Simulation summary

Mn4TaTi3 (Fmmm, No. 69) by SevenNet-0 (machine-learned potential) → formation energy -0.32 eV/atom